Q: What does r²SCAN give for Th(SO4)(OH)2 (space group Pnma, no. 62)?
A: The electron DOS mass mde is 27 m0, the conduction band effective density of states Nc at 300 K is 3.5e+21 cm^-3, the energy separation to the next conduction band is 0.00 eV, the valence-band hole effective mass is 4.0 m0, the mh* (DOS) is 7.6 m0 and the effective density of states in the valence band at 300 K is 5.3e+20 cm^-3.

Task: estimate the GGA-PBEsol result for a neutral Au-on-Al antisite (site 1 of 4) in CaAu4Al8Si (space group P4mm) (28-atom cell, from the pure elements).
Answer: ΔEf -0.22 eV

Task: estimate the r²SCAN result for a (112) slab of Mn2Ni4InGa (space group P4/mmm, no. 123).
Answer: surface energy σ 1.57 J m-2

Task: estimate the r²SCAN result for alpha-RuP4 (space group P21/c) (at 300 K).
Answer: third-order anharmonic force in classically sampled thermal configurations as a percent of the harmonic force 12, 100 × τ_4ph⁻¹/τ_total⁻¹ for heat-carrying modes 4 and coherences' conductivity κC as a percentage of total lattice thermal conductivity 1